CuGaSeS (space group I212121); r2SCAN+rVV10; unit-cell volume (16 atoms): 318.2 Å³
monoclinic sodium lanthanum yttrium telluride Na₂LaYTe₄ (space group No. 10); DFT (PBEsol); unit-cell volume: 256.7 Å³; number of formula units Z: 1
tetragonal Y-Ti compound Y₈Ti (space group No. 139); r2SCAN meta-GGA; conventional cell volume (18 atoms): 557.8 Å³
monoclinic Ge₂CO₆ (space group No. 5); MACE-MPA-0 (machine-learned potential); conventional cell volume: 211.3 Å³; number of atoms in the cell: 18